Ba3La4O9 in R3, No. 146 was studied in BEEF-vdW (remark: doubtful), where its hole effective mass m_h* harmonically averaged over directions equals 2.325 m_0.
Within GGA-PBEsol, La4O4TeS in Cmmm, No. 65 is found to have a hole effective mass m_h* harmonically averaged over directions of 0.647 m_0, a G_VRH of 30.08 GPa, an E_VRH of 79.68 GPa, a maximum phonon frequency at Γ (simulation cell) of 535.6 cm^-1, an enthalpy of mixing ΔH_mix from the I4/mmm end members La2O2Te and La2O2S of 20.14 meV/atom and a ν (Hill average) of 0.324.